Calculations on LaBi₂ in #65 with SevenNet-l3i5 (machine-learned potential) yield a cell volume V of 390.6 Å³ and a number of atoms in the cell of 12.
Calculations on La₂MgAs₂I₂ in #166 with GGA-PBE yield a cell volume V (hexagonal axes) of 734.6 Å³, a number of atoms in the cell of 21 and a volume per atom of 34.98 Å³.